{"compound": "Cu4Si", "space_group": "#87", "method": "DFT-r2SCAN", "volume of the conventional unit cell [Å³]": 115.6, "number of formula units Z": 2}
{"compound": "Co2GeSi2", "space_group": "P-3m1", "method": "DFT-r2SCAN", "unit cell volume [Å³]": 61.25, "number of atoms in the cell": 5}
{"compound": "LuNiZn4", "space_group": "#187", "method": "DFT (LDA)", "volume of the unit cell (6 atoms) [Å³]": 86.45}
{"compound": "SrRh3Pb2", "space_group": "#191", "method": "DFT-r2SCAN", "cell volume [Å³]": 132.1, "number of formula units Z": 1}
{"compound": "B4P3N", "space_group": "#215", "method": "GFN1-xTB (tight binding)", "unit cell volume [Å³]": 82.70, "number of atoms in the cell": 8}
{"compound": "LaB3O6", "space_group": "Cccm", "method": "DFT-PBE", "volume of the unit cell (40 atoms) [Å³]": 441.2}
{"compound": "CaY2Be2P4ON10", "space_group": "#100", "method": "DFT-r2SCAN", "unit cell volume [Å³]": 428.4, "number of formula units Z": 2}
{"compound": "C7H5P", "space_group": "#7", "method": "PET-OMAD-S+D3(BJ) (machine-learned potential)", "remark": "doubtful: it relaxed to a cell whose proportions differ from the given one's by over 8%", "volume of the conventional unit cell [Å³]": 292.0, "number of atoms in the cell": 26}
{"compound": "BaGa2PbO6", "space_group": "#148", "method": "DFT-r2SCAN", "unit cell volume (hexagonal axes, Z = 3) [Å³]": 469.9}
{"compound": "Zr3NbW2N6", "space_group": "#8", "method": "optB88-vdW", "unit cell volume (Z = 2) [Å³]": 278.6, "volume per atom [Å³]": 11.61}
{"compound": "ordered TiS1.2Te0.8", "space_group": "#156", "method": "rev-vdW-DF2", "conventional cell volume (15 atoms) [Å³]": 331.9}
{"compound": "NaBaTiBiO6", "space_group": "#216", "method": "DFT-r2SCAN", "volume of the unit cell [Å³]": 530.6, "number of formula units Z": 4, "volume per atom [Å³]": 13.26}
{"compound": "TaNb2Si2", "space_group": "#127", "method": "DFT (LDA)", "volume of the unit cell [Å³]": 152.8, "number of formula units Z": 2}
{"compound": "Au3VO4", "space_group": "#121", "method": "DFT-PBEsol", "unit cell volume [Å³]": 239.1, "number of atoms in the cell": 16}
{"compound": "CrCl2·2H2O", "space_group": "#12", "method": "r²SCAN+U+rVV10", "unit-cell volume [Å³]": 224.3, "number of formula units Z": 2}
{"compound": "Cu2STe", "space_group": "I-42d", "method": "DFT (LDA)", "remark": "doubtful: it relaxed to a cell whose proportions differ from the given one's by over 8%", "volume of the unit cell [Å³]": 315.6, "number of formula units Z": 4}
{"compound": "Cu2HgSnSe3Te", "space_group": "#8", "method": "r²SCAN+SOC", "unit cell volume (16 atoms) [Å³]": 415.3}
{"compound": "Nb2Co3Ir3", "space_group": "#69", "method": "BEEF-vdW", "unit cell volume (Z = 4) [Å³]": 441.5}
{"compound": "Ba6BiB3S12", "space_group": "#14", "method": "vdW-DF-cx", "unit cell volume [Å³]": 2173, "number of atoms in the cell": 88}
{"compound": "CrSnO2", "space_group": "#194", "method": "r²SCAN+U", "conventional cell volume (8 atoms) [Å³]": 106.3}
{"compound": "NbMoPt6", "space_group": "#123", "method": "MACE-MPA-0 (machine-learned potential)", "volume of the unit cell [Å³]": 126.8, "number of atoms in the cell": 8}
{"compound": "InTlBr6", "space_group": "R-3", "method": "DFT-r2SCAN", "unit cell volume (hexagonal axes, 24 atoms) [Å³]": 739.4}
{"compound": "ScSF", "space_group": "#129", "method": "DFT-r2SCAN", "volume of the conventional unit cell (Z = 2) [Å³]": 82.44}
{"compound": "MoPd3Se8", "space_group": "#148", "method": "DFT-PBEsol", "volume of the conventional unit cell (hexagonal axes, Z = 3) [Å³]": 688.6}